Computed values

SrSi2 (P63/mmc); PBEsol; unit-cell volume (6 atoms) 133.4 Å³
BiTe (P6₃/mmc); PBEsol; unit-cell volume 253.2 Å³; number of atoms in the cell 8
MgCd2HgS4 (Pm); PET-MAD-S 1.6 (machine-learned potential); unit-cell volume 198.9 Å³; number of formula units Z 1; volume per atom 24.86 Å³
Hf₂Ti₄PtSb (Pm); HSE06; unit-cell volume (8 atoms) 143.5 Å³
PtAgCuIn (Pmmm); PBEsol; unit-cell volume 62.94 Å³; number of atoms in the cell 4
SnSe₂ (Fd3̄m); r2SCAN; unit-cell volume 1308 Å³; number of atoms in the cell 48
Ga₂S₂Te (I4/mmm); r2SCAN; unit-cell volume 197.6 Å³; number of atoms in the cell 10
CoNiSi₂ (Pmm2); PBE; unit-cell volume (Z = 1) 45.82 Å³
TiO₂-II (Pbcn); GFN1-xTB (tight binding); unit-cell volume 109.9 Å³; number of atoms in the cell 12
V₆NiP (P3̄); PBEsol; unit-cell volume (24 atoms) 290.8 Å³
KNO₂ (Amm2); vdW-DF3-opt2; unit-cell volume (Z = 2) 122.1 Å³; volume per atom 15.27 Å³
In2PAs (P-4m2); PET-OMAD-S (machine-learned potential); unit-cell volume (4 atoms) 107.1 Å³; volume per atom 26.78 Å³
tetragonal GeS₂ (I4̄2d); r2SCAN-L; unit-cell volume (12 atoms) 288.4 Å³
ScIn₃O₆ (R3); PBEsol; unit-cell volume (hexagonal axes, 30 atoms) 374.9 Å³; volume per atom 12.50 Å³
HfFe₄Al₈ (I4/mmm); LDA; unit-cell volume 344.2 Å³; number of atoms in the cell 26
Ta₂Co₃Si (P6₃/mmc); r2SCAN; unit-cell volume 149.9 Å³; number of atoms in the cell 12; volume per atom 12.49 Å³